DFT results

| Crystal | Space group | System | Method | Result |
|---|---|---|---|---|
| cubic Ag₂O | Pn3̄m | interstitial oxygen (Oᵢ), in equilibrium with the phases into which the crystal would decompose | r2SCAN with HSE06 band edges | E_form (E_F at midgap) 1.08 eV |
| Cs₂NH₂ | C2 | (021) surface | r2SCAN+rVV10 | surface energy σ 0.08 J m-2 |
| U2ReSi3 | P63/mmc | - | DFT-r2SCAN | formation energy per atom -0.42 eV atom⁻¹ |
| CsLiHgTe2 | I-4m2 | - | r2SCAN+rVV10 | distance to the convex hull 0.0 meV per atom; cohesive energy per atom 2.55 eV atom⁻¹; ρ 5.97 g/cm^3; formation energy E_f calculated with spin–orbit coupling (SOC) -0.928 eV atom⁻¹ |